Calculated properties

crystal, space group, functional, result
TaO3 (tantalum oxide), Pm-3m, r²SCAN, conventional cell volume 60.56 Å³; number of atoms in the cell 4
Ba3Fe4Ni2As6, C2/m, r²SCAN, unit cell volume (Z = 2) 625.2 Å³
intermetallic La2AgCu, P4/mmm, PET-OMat-S (machine-learned potential), unit cell volume (Z = 1) 104.9 Å³
intermetallic Nb2WMo, Pmmm, DFT-LDA, cell volume V 63.86 Å³; number of formula units Z 1
intermetallic Fe2Ni, P-3m1, PET-OMat-S (machine-learned potential), volume of the conventional unit cell (3 atoms) 34.36 Å³
HfSe2 (hafnium selenide), Pnma, GGA-PBEsol, unit-cell volume (12 atoms) 240.4 Å³
GeSn5N8, Pm, GGA-PBE, unit cell volume 227.1 Å³; number of formula units Z 1
MnTe2, Fd-3m, PET-OMat-S (machine-learned potential), volume of the conventional unit cell 1307 Å³; number of atoms in the cell 48